Calculated properties

CsPaWO6 in Imma | r2SCAN | E_hull 27 meV atom⁻¹ | atomization energy per atom 6.50 eV/atom | density 6.67 g/cc | formation energy per atom including spin-orbit coupling -2.940 eV/atom
Ti5Zn2Ga5 in C2/m | r2SCAN+SOC | DOS within ~0.4 eV of E_F 0.543 states/eV per atom